crystal & space group & system & method & direction-averaged lattice thermal conductivity κ$_{lat}$ at 300 K from the phonon BTE with a machine learning potential and one element's atomic mass altered [W/(m K)] & lattice thermal conductivity along the most conductive direction at 300 K from the Boltzmann transport equation (machine-learned potential, atomic mass of one element changed) [W/(m K)] & smallest eigenvalue of κ$_{lat}$ (MLIP, phonon BTE, T = 300 K, one element's mass altered) [W/(m K)] & κ$_{L}$,max/κ$_{L}$,min at 300 K with the mass of one element altered (MLIP, BTE) & average κ$_{L}$ at 300 K without isotope scattering (MLIP, BTE, one element's mass altered) [W/(m K)] & phonon ⟨Γ/ω⟩ at 300 K (MLIP, BTE, modified mass for one element) [%] \\
\hline
NaPN$_{2}$ & I-42d, #122 & temperature: 300, mass of: Na, mass: 6.9 & Boltzmann equation in PET-MAD, on a structure that the potential relaxed and DFT didn't, with Na's mass set to 6.9 & 22.83 & 25.37 & 17.74 & 1.43 & 22.84 & 1.05 \\